crystal & space group & functional & cell volume [Å³] & number of atoms in the cell \\
\hline
Na6Te2O8FCl & Fm-3m & PBE+D4 & 1256 & 72 \\